Q: What does r2SCAN+rVV10 give for the cesium lithium europium bromide Cs$_{2}$LiEuBr$_{6}$ (Fm$\bar{3}$m)?
A: The bandgap pressure coefficient α$_{P}$ is 21.9 meV/GPa, the calculated bandgap volume deformation potential α$_{V}$ is -0.47 eV, the calculated logarithmic volume derivative of the minimum direct bandgap is -0.47 eV, the fractional change in magnetic moment per fractional change in volume is 0.08 and the incompressibility K is 21.5 GPa.

Q: What does r2SCAN meta-GGA give for Co2S3 (Pbcn)?
A: The bandgap pressure coefficient α$_{P}$ is -4.5 meV/GPa, the calculated bandgap volume deformation potential α$_{V}$ is 0.67 eV, the calculated logarithmic volume derivative of the minimum direct bandgap is 0.49 eV and the incompressibility K is 148 GPa.